DFT results

r²SCAN run on C13H9FN2O4 (P21) finished: r2SCAN gap without the coupling = 2.89 eV
r²SCAN run on AlP(110) covered by Pt5Ga3 finished: interface energy = 0.23 J/m²
PBEsol+SOC run on cubic CoIr3 (No. 221), +1.2% biaxial strain in the (001) plane finished: density of states within about 0.2 eV of the Fermi level = 1.411 states/eV per atom, mean Fermi velocity = 3.634 10⁵ m/s
r²SCAN with HSE06 band edges run on monoclinic Ge3Mg2O8 (No. 12), Mg-on-Ge antisite, site 2a at 0 0 0 (remark: further charges may be stable) finished: zero phonon line (electron capture at charge -1) = 3.24 eV, relaxation energy (electron capture at charge -1) = 1.36 eV, mean phonon energy (electron capture at charge -1) = 61 meV, lower bound on the Huang Rhys factor (electron capture at charge -1) = 22.2, classical barrier to nonradiative capture (electron capture at charge -1) = 0.66 eV, emission peak if radiative (electron capture at charge -1) = 1.89 eV
HSE run on C2H3O7PU (P21/c), P 2p3/2 core level finished: binding energy from the valence band top = 129.98 eV
r²SCAN+U+rVV10 shifted to the HSE06 gap run on Cu2FeI4 (I-42m) finished: refractive index at 589 nm (across c) = 2.34, refractive index at 589 nm (along c) = 2.39
HSE run on Y2InC (P63/mmc) finished: bulk modulus = 73 GPa
r²SCAN run on zinc-blende SZn, N_i diffusion, singly positive, unpaired electrons: 2 (remark: If the spin changes on the way, to 0 unpaired electrons, the barrier in r2SCAN could be as low as 1.32 eV; If the spin changes on the way, to 0 unpaired electrons, the barrier in HSE06 could be as low as 1.35 eV; In r2SCAN, in the smaller cell, this record's own spin lies at only 1.59 eV at the highest saddle of the path with 0 unpaired electrons; this method missed its lab check) finished: migration barrier (in all three dimensions) = 1.92 eV